{"compound": "monoclinic Ni2CdZnO4", "space_group": "Cm, No. 8", "method": "MACE-MPA-0 (machine-learned potential)", "remark": "not the ground state; doubtful: it relaxed to a cell whose proportions differ from the given one's by over 8%", "volume of the conventional unit cell (16 atoms) [Å³]": 205.2}
{"compound": "tetragonal ScPtCu", "space_group": "I4mm, No. 107", "method": "PBEsol", "volume of the conventional unit cell (Z = 2) [Å³]": 93.42}
{"compound": "monoclinic SrPtP6", "space_group": "C2/m, No. 12", "method": "vdW-DF", "volume of the conventional unit cell [Å³]": 367.9, "number of formula units Z": 2}
{"compound": "tetragonal zirconium(IV) sulfide (ZrS2)", "space_group": "P4_2/nmc, No. 137", "method": "LDA", "volume of the conventional unit cell (Z = 2) [Å³]": 117.9}
{"compound": "β-NiMn", "method": "CHGNet 0.3.0 (machine-learned potential)", "volume of the conventional unit cell (2 atoms) [Å³]": 24.79}
{"compound": "tetragonal Ge9Si", "space_group": "I-4, No. 82", "method": "PET-OMAD-S (machine-learned potential)", "volume of the conventional unit cell [Å³]": 449.1, "number of formula units Z": 2}
{"compound": "rhombohedral GaAlSb2", "space_group": "R3m, No. 160", "method": "LDA", "volume of the conventional unit cell (hexagonal axes) [Å³]": 339.7, "number of formula units Z": 3}
{"compound": "orthorhombic HfVTi2N4", "space_group": "Pmm2, No. 25", "method": "r2SCAN", "volume of the conventional unit cell (Z = 1) [Å³]": 78.57}
{"compound": "monoclinic ordered Ta0.75Nb0.25Pd2", "space_group": "C2/m, No. 12", "method": "r2SCAN", "volume of the conventional unit cell [Å³]": 373.2, "number of atoms in the cell": 24}
{"compound": "ZrGe", "space_group": "Cmcm", "method": "PET-OMAD-S (machine-learned potential)", "volume of the conventional unit cell [Å³]": 146.6, "number of atoms in the cell": 8, "volume per atom [Å³]": 18.33}
{"compound": "ScFe3B2", "space_group": "P6/mmm", "method": "r2SCAN", "volume of the conventional unit cell [Å³]": 64.02, "number of formula units Z": 1}
{"compound": "B2 IrAl", "space_group": "Pm-3m", "method": "SCAN", "volume of the conventional unit cell (Z = 1) [Å³]": 26.15, "volume per atom [Å³]": 13.08}
{"compound": "MgCu2In", "space_group": "P63/mmc", "method": "PBEsol", "volume of the conventional unit cell [Å³]": 129.9, "number of formula units Z": 2}
{"compound": "tetragonal LaNi3Si", "space_group": "P4mm, No. 99", "method": "r2SCAN", "volume of the conventional unit cell (Z = 1) [Å³]": 78.57, "volume per atom [Å³]": 15.71}
{"compound": "monoclinic Pd2Au3In2", "space_group": "C2/m, No. 12", "method": "r2SCAN", "volume of the conventional unit cell [Å³]": 246.3, "number of atoms in the cell": 14}
{"compound": "tetragonal Sr2CuO2F2", "space_group": "I4/mmm, No. 139", "method": "r2SCAN+rVV10", "volume of the conventional unit cell [Å³]": 198.1, "number of atoms in the cell": 14, "volume per atom [Å³]": 14.15}
{"compound": "β-titanium", "method": "optB88-vdW", "remark": "doubtful", "volume of the conventional unit cell (2 atoms) [Å³]": 33.73}
{"compound": "triclinic Ba2SbAs3P2", "space_group": "P1, No. 1", "method": "PBEsol", "volume of the conventional unit cell [Å³]": 217.0, "number of formula units Z": 1}
{"compound": "trigonal ZnZr", "space_group": "P-3m1, No. 164", "method": "PBEsol", "volume of the conventional unit cell [Å³]": 75.50, "number of atoms in the cell": 4, "volume per atom [Å³]": 18.87}
{"compound": "trigonal Ta2RuV2N5", "space_group": "P3m1, No. 156", "method": "r2SCAN+SOC", "volume of the conventional unit cell (Z = 1) [Å³]": 98.27, "volume per atom [Å³]": 9.827}
{"compound": "CoVWN4", "space_group": "C2221", "method": "r2SCAN", "volume of the conventional unit cell [Å³]": 602.0, "number of formula units Z": 8}
{"compound": "orthorhombic ZrSiC2", "space_group": "Pmc2_1, No. 26", "method": "PET-MAD-S 1.6 (machine-learned potential)", "volume of the conventional unit cell (8 atoms) [Å³]": 104.4, "volume per atom [Å³]": 13.05}
{"compound": "trigonal TiPtS2Se2", "space_group": "P-3m1, No. 164", "method": "LDA", "volume of the conventional unit cell [Å³]": 110.8, "number of formula units Z": 1}
{"compound": "tetragonal silver(I) phosphate (Ag3PO4)", "space_group": "I-42m, No. 121", "method": "SCAN+rVV10", "volume of the conventional unit cell (16 atoms) [Å³]": 223.9}
{"compound": "monoclinic BaGe3Te4", "space_group": "Pm, No. 6", "method": "r2SCAN", "volume of the conventional unit cell (8 atoms) [Å³]": 260.6, "volume per atom [Å³]": 32.58}
{"compound": "Ta5Mo", "space_group": "Cmmm", "method": "N12", "volume of the conventional unit cell [Å³]": 206.8, "number of formula units Z": 2}
{"compound": "Sc3FeC4", "space_group": "Immm", "method": "r2SCAN", "volume of the conventional unit cell [Å³]": 179.4, "number of atoms in the cell": 16}
{"compound": "spinel ZnIn2O4", "space_group": "Fd-3m", "method": "r2SCAN", "volume of the conventional unit cell [Å³]": 711.2, "number of atoms in the cell": 56, "volume per atom [Å³]": 12.70}
{"compound": "rhombohedral Mg2MnGa6", "space_group": "R-3m, No. 166", "method": "r2SCAN", "volume of the conventional unit cell (hexagonal axes, Z = 3) [Å³]": 481.4, "volume per atom [Å³]": 17.83}
{"compound": "monoclinic TaMoAs2I2", "space_group": "Cm, No. 8", "method": "PBE+D3(BJ)", "volume of the conventional unit cell [Å³]": 268.5, "number of atoms in the cell": 12}
{"compound": "ZrCoNiGaAl4", "space_group": "I4mm", "method": "r2SCAN", "volume of the conventional unit cell (16 atoms) [Å³]": 230.9}
{"compound": "CuLu3Sb2Te2", "space_group": "P-4m2", "method": "HSE06", "volume of the conventional unit cell [Å³]": 291.3, "number of formula units Z": 1, "volume per atom [Å³]": 36.41}